{"compound": "CuSe", "space_group": "Fm-3m", "method": "PBE+D3(BJ)", "unit cell volume (8 atoms) [Å³]": 130.4}
{"compound": "orthorhombic Mo₃Ta", "space_group": "#71", "method": "r2SCAN", "unit cell volume [Å³]": 129.1, "number of atoms in the cell": 8}
{"compound": "ErAgTe2", "space_group": "P-421m", "method": "r2SCAN", "unit cell volume (Z = 2) [Å³]": 235.7}
{"compound": "tetragonal AgCuGa₂La", "space_group": "#119", "method": "MACE-MPA-0 (machine-learned potential)", "unit cell volume (Z = 2) [Å³]": 203.4}
{"compound": "monoclinic S₈Sn₂TaZr", "space_group": "#10", "method": "rev-vdW-DF2", "unit cell volume (12 atoms) [Å³]": 269.5}
{"compound": "orthorhombic Cd₃Te₄Zn", "space_group": "#38", "method": "vdW-DF-C09", "unit cell volume [Å³]": 518.6, "number of formula units Z": 2, "volume per atom [Å³]": 32.41}
{"compound": "tetragonal RuSiV", "space_group": "#107", "method": "r²SCAN+D3(BJ)-ATM", "unit cell volume [Å³]": 75.38, "number of formula units Z": 2}
{"compound": "tetragonal Ba₂CoO₆Sb", "space_group": "#139", "method": "r²SCAN+U", "unit cell volume [Å³]": 267.2, "number of atoms in the cell": 20}
{"compound": "tetragonal gallium(III) antimonide (GaSb)", "space_group": "#119", "method": "PET-MAD-S 1.6 (machine-learned potential)", "unit cell volume [Å³]": 93.75, "number of formula units Z": 2}
{"compound": "monoclinic GaSb₃Sr₃", "space_group": "#12", "method": "r2SCAN", "unit cell volume [Å³]": 960.1, "number of atoms in the cell": 28, "volume per atom [Å³]": 34.29}
{"compound": "monoclinic BaMoSe₆Sr₂", "space_group": "#3", "method": "r2SCAN", "unit cell volume [Å³]": 1191, "number of formula units Z": 4, "volume per atom [Å³]": 29.77}
{"compound": "SrB6", "space_group": "Pm-3m", "method": "PBE0", "unit cell volume [Å³]": 73.15, "number of atoms in the cell": 7}
{"compound": "rhombohedral Li₂O₆OsV", "space_group": "#146", "method": "PBE", "unit cell volume (hexagonal axes) [Å³]": 294.1, "number of atoms in the cell": 30}
{"compound": "Sb2Te", "space_group": "R-3m", "method": "r²SCAN+rVV10", "unit cell volume (hexagonal axes, 27 atoms) [Å³]": 888.6}
{"compound": "trigonal AlNaSe₂", "space_group": "#164", "method": "BEEF-vdW", "unit cell volume [Å³]": 86.54, "number of formula units Z": 1}
{"compound": "orthorhombic C₂SiV₅", "space_group": "#71", "method": "r2SCAN", "unit cell volume [Å³]": 177.1, "number of formula units Z": 2}
{"compound": "rhombohedral Al₂Ga₃N₃Sb₂", "space_group": "#160", "method": "PET-OMAD-S (machine-learned potential)", "unit cell volume (hexagonal axes, Z = 3) [Å³]": 488.6}
{"compound": "Sr2Bi2O5", "space_group": "Pnma", "method": "HSEsol", "unit cell volume [Å³]": 659.9, "number of formula units Z": 4}
{"compound": "AgCuBr2", "space_group": "P-4m2", "method": "PBE+D3(BJ)", "unit cell volume (4 atoms) [Å³]": 94.05, "volume per atom [Å³]": 23.51}
{"compound": "orthorhombic AlCrFeO₄", "space_group": "#74", "method": "r2SCAN", "unit cell volume [Å³]": 279.7, "number of formula units Z": 4, "volume per atom [Å³]": 9.990}
{"compound": "cubic Cd₃MgS₄", "space_group": "#215", "method": "LDA", "unit cell volume [Å³]": 186.2, "number of formula units Z": 1}
{"compound": "tetragonal La₂ScY", "space_group": "#123", "method": "HSE06", "unit cell volume (Z = 1) [Å³]": 136.4}
{"compound": "triclinic ordered Si₀.₂₅Ge₀.₇₅SSe", "space_group": "#1", "method": "LDA", "unit cell volume (12 atoms) [Å³]": 289.1}
{"compound": "anti-CdCl2-type dicesium oxide", "method": "PBE", "unit cell volume (hexagonal axes, Z = 3) [Å³]": 342.7, "volume per atom [Å³]": 38.08}